DFT results

When SrNiIr (Imma) is calculated with r2SCAN, the total magnetic moment per atom is 0.11 μB per atom.
When Zr3TiNb2Ge4 (Amm2) ([001]–[010] shear strain: +6.75%) is calculated with r2SCAN, the density of states within about 0.2 eV of the Fermi energy is 0.464 states/eV per atom, the strain energy is 24.81 meV per atom and the σ_shear is 6.450 GPa.
When Mg2InNbO6 (R3) is calculated with r2SCAN, the hull distance is 26 meV per atom, the cohesive energy Ec is 5.62 eV/atom and the crystallographic density Dx is 5.22 g/cm3.
When Hf2Ti3MoN6 (P-3m1) is calculated with r2SCAN, the density of states within about 0.4 eV of the Fermi energy is 0.480 states/eV per atom.
We ran r2SCAN on cesium pentatitanate (C2/m) and found that its stiffness matrix element C44 is 49.5 GPa, its stiffness matrix element C55 is 25.9 GPa, its stiffness matrix element C66 is 20.9 GPa, its stiffness matrix element C15 is 2.7 GPa, its stiffness matrix element C25 is -2.6 GPa and its stiffness matrix element C35 is -26.5 GPa.
When AlGeBi (Pm) is calculated with r2SCAN+rVV10, the E_form is 0.07 eV/atom.
We ran r2SCAN+rVV10 on amorphous Sb38Ge19Ag13Te30 (remark: a learned potential made the glass) and found that its mass density ρm is 6.28 g/cm3.
We ran r2SCAN+rVV10 on Sr6Sb2PS (P21/c) and found that its mean Bader effective charge QB of Sr is 1.37 e, its mean Bader effective charge QB of Sb is -2.20 e, its mean Bader effective charge QB of P is -2.16 e and its mean Bader effective charge QB of S is -1.65 e.